{"formula": "MnSc₂C₂", "sg": "#12", "xc": "MACE-MPA-0 (machine-learned potential)", "unit-cell volume [Å³]": 264.4, "number of atoms in the cell": 20}
{"formula": "LuTl₂KF₆", "sg": "#225", "xc": "HSE06 hybrid DFT", "unit-cell volume (40 atoms) [Å³]": 812.0}
{"formula": "PbIn₃Cs", "sg": "#63", "xc": "r²SCAN+rVV10", "cell volume V [Å³]": 665.8, "number of atoms in the cell": 20}
{"formula": "Sn₂Au₂Sr₃", "sg": "#12", "xc": "DFT (PBEsol)", "unit cell volume [Å³]": 416.9, "number of atoms in the cell": 14}
{"formula": "MnHo₂Si₂", "sg": "#12", "xc": "r2SCAN meta-GGA", "cell volume V (Z = 4) [Å³]": 394.6}
{"formula": "Ni₂TiSc₃", "sg": "#123", "xc": "DFT (PBEsol)", "unit-cell volume [Å³]": 100.3, "number of formula units Z": 1, "volume per atom [Å³]": 16.72}
{"formula": "InNiZr₂Li", "sg": "#65", "xc": "DFT (PBE)", "unit cell volume [Å³]": 370.1, "number of atoms in the cell": 20, "volume per atom [Å³]": 18.51}
{"formula": "Ca₂As₂O₇", "sg": "#74", "xc": "HSE06 hybrid DFT", "cell volume V [Å³]": 475.2, "number of formula units Z": 4}
{"formula": "InGa₃As₂Sb₂", "sg": "#25", "xc": "DFT-LDA", "volume of the unit cell [Å³]": 210.8, "number of formula units Z": 1, "volume per atom [Å³]": 26.35}
{"formula": "Ba₃BO₃As", "sg": "#194", "xc": "r²SCAN+rVV10", "unit-cell volume (16 atoms) [Å³]": 362.9}
{"formula": "monoclinic Ni₃Ta", "xc": "B3LYP", "unit cell volume [Å³]": 198.6, "number of atoms in the cell": 16}
{"formula": "Pt2Si", "sg": "Pnma", "xc": "DFT (PBEsol)", "volume of the conventional unit cell (12 atoms) [Å³]": 173.5}